First-principles data

r2SCAN+U gives the CrTlO3(1 2 1) surface (space group Pnma, No. 62) (top layer O, then 2 O, from the bulk band edges) a surface ionization energy of 5.9 eV.
DFT (r2SCAN) gives the (100) surface of KPrF4 (space group Pnma) (ending in half a plane of F over 2 F and F, from the bulk band edges) (remark: 4f levels left out) a surface ionization energy of 8.4 eV.